DFT results

Q: What does r2SCAN give for cubic LiAuGa$_2$ in Fm$\bar{3}$m?
A: The cell volume is 251.8 Å³ and the number of atoms in the cell is 16.

Q: What does PBEsol give for tetragonal LaIr$_2$Ge$_2$ in P4/nmm?
A: The cell volume V (10 atoms) is 183.6 Å³.